Calculated properties

We ran r2SCAN+rVV10 on Pt(111)/β-YF3-type YF3(001) (remark: this method failed a lab check: a work of adhesion's change between two substrates) and found that its work of separation is 0.66 J/m², its work of adhesion (at most twice the metal's surface energy) is 0.66 J/m² and its contact angle is 133 degrees.

We ran r2SCAN+rVV10 on Nb(110)/orthorhombic perovskite-type CaZrO3(001) (remark: this method failed a lab check: a work of adhesion's change between two substrates) and found that its work of separation is 2.03 J/m², its work of adhesion (at most twice the metal's surface energy) is 2.03 J/m² and its contact angle is 100 degrees.

We ran r2SCAN+rVV10 on a PdTe2(0001)/InPS4(100) stack (remark: this method failed a lab check: work of separation) and found that its work of separation is 0.216 J/m².

We ran r2SCAN+rVV10 on a VN(100)/Ag(100) stack and found that its work of separation is 1.50 J/m², its shortest distance across is 2.38 Å and its contact potential is -0.53 eV.

We ran r2SCAN+rVV10 on a NdSe2(100)/GaAs(100) stack, coincidence cell 2 and found that its work of separation is 0.833 J/m², its shortest distance across is 2.74 Å and its interface dipole is -0.0895 eV.

When a SnF4(001)/BaMoO4(001) stack is calculated with r2SCAN+rVV10, the work of separation is 0.47 J/m², the shortest distance across is 2.75 Å and the interface dipole is 0.19 eV.

When a ScAl3(111)/K2SiF6(111) stack is calculated with r2SCAN+rVV10 (remark: this method failed a lab check: work of separation), the work of separation is 0.25 J/m².

We ran r2SCAN+rVV10 on P63/mmc Ti2AlC(0001) on Fm-3m CaF2(111) (remark: this method failed a lab check: work of separation) and found that its work of separation is 0.99 J/m².

When an InGaAs2(100) [zincblende (110)]/InBr(010) stack is calculated with r2SCAN+rVV10, the work of separation is 0.41 J/m², the shortest distance across is 2.70 Å and the interface dipole is 0.61 eV.

We ran r2SCAN+rVV10 on a TlSbTe2(0001)/hexagonal ZnS(0001)A [4H polytype] stack and found that its work of separation is 0.31 J/m², its shortest distance across is 2.67 Å and its interface dipole is -0.57 eV.

We ran r2SCAN+rVV10 on an InGaP2(100) [zincblende (110)]/CaTiO3(001) stack and found that its work of separation is 1.15 J/m², its shortest distance across is 2.22 Å and its interface dipole is 1.19 eV.

When a ZnF2(110)/SiC(110) [F-43m] stack is calculated with r2SCAN+rVV10, the work of separation is 1.60 J/m², the shortest distance across is 1.64 Å and the interface dipole is -0.455 eV.

We ran r2SCAN+rVV10 on an InBi(102)/Ba2MgWO6(111) stack (remark: this method failed a lab check: work of separation) and found that its work of separation is 0.62 J/m².

We ran r2SCAN+rVV10 on a PdP2O6(210)/Zn2SiO4(21-31) stack and found that its work of separation is 0.90 J/m², its shortest distance across is 1.94 Å and its interface dipole is 0.80 eV.

When a Mo2C(010)/Si2N2O(110) stack is calculated with r2SCAN+rVV10 (remark: this method failed a lab check: work of separation), the work of separation is 3.01 J/m².

When Pm-3m NbRh3(110) on R-3m Sb(0001) is calculated with r2SCAN+rVV10, the work of separation is 3.50 J/m², the shortest distance across is 2.61 Å and the contact potential is -0.161 eV.

When Pt(111)/MnP-type NiGe(111) is calculated with r2SCAN+rVV10 (remark: this method failed its lab check), the work of separation is 3.71 J/m² and the work of adhesion (at most twice the metal's surface energy) is 3.71 J/m².

We ran r2SCAN+rVV10 on a NaCl(100)/Sr3SiO(100) stack and found that its work of separation is 0.35 J/m², its shortest distance across is 2.89 Å and its interface dipole is -0.31 eV.

We ran r2SCAN+rVV10 on Pm-3m YZn(100) on Fm-3m Rh(100) and found that its work of separation is 4.51 J/m², its shortest distance across is 2.38 Å and its contact potential is -0.805 eV.

When Pm-3m ErMg(100) on P63/mmc Mg(0001) is calculated with r2SCAN+rVV10, the work of separation is 1.66 J/m², the shortest distance across is 3.11 Å and the contact potential is -0.790 eV.

When P41212 Ti5Si4(001) on Fm-3m HfN(100) is calculated with r2SCAN+rVV10, the work of separation is 2.39 J/m², the shortest distance across is 2.05 Å and the contact potential is 1.49 eV.

When a RbLaSe2(11-20)/SrO(100) stack is calculated with r2SCAN+rVV10, the work of separation is 0.60 J/m², the shortest distance across is 2.28 Å and the interface dipole is 1.35 eV.

We ran r2SCAN+rVV10 on a BiOI(001)/Ge(100) stack and found that its work of separation is 0.322 J/m², its shortest distance across is 3.15 Å and its interface dipole is -0.488 eV.

When a PtP2(110)/orthorhombic CaSnO3(001) stack, coincidence cell 2 is calculated with r2SCAN+rVV10, the work of separation is 1.94 J/m², the shortest distance across is 1.54 Å and the interface dipole is 0.781 eV.

We ran r2SCAN+rVV10 on a ZnO2H2(010)/RuGa2(010) stack and found that its work of separation is 1.32 J/m², its shortest distance across is 1.98 Å and its interface dipole is -0.39 eV.

When an Ag(111)/Ag3AsS4(010) stack is calculated with r2SCAN+rVV10 (remark: this method failed a lab check: work of separation), the work of separation is 1.03 J/m².

When I4/mmm BaO2(110) on P-3m1 Ag2BaS2(10-11) is calculated with r2SCAN+rVV10, the work of separation is 0.859 J/m², the shortest distance across is 2.77 Å and the interface dipole is -1.53 eV.

When a GaSb(110)/Ga7Te10(01-12) stack is calculated with r2SCAN+rVV10, the work of separation is 0.55 J/m², the shortest distance across is 2.46 Å and the interface dipole is -0.56 eV.

We ran r2SCAN+rVV10 on Cu(001)/rhombohedral trifluoride-type AlF3(10−10) (remark: this method failed a lab check: a work of adhesion's change between two substrates) and found that its work of separation is 0.230 J/m², its work of adhesion (at most twice the metal's surface energy) is 0.225 J/m² and its contact angle is 153 degrees.

We ran r2SCAN+rVV10 on a Sr(10-10)/tetragonal GeO2(100) stack (remark: this method failed a lab check: work of separation) and found that its work of separation is 2.55 J/m².

When Cu(111)/HfO2(−111) (baddeleyite type) is calculated with r2SCAN+rVV10 (remark: this method failed a lab check: a work of adhesion's change between two substrates), the work of separation is 1.03 J/m², the work of adhesion (at most twice the metal's surface energy) is 1.03 J/m² and the contact angle is 116 degrees.

When a Be(0001)/InVO4(011) stack is calculated with r2SCAN+rVV10 (remark: this method failed a lab check: work of separation), the work of separation is 2.23 J/m².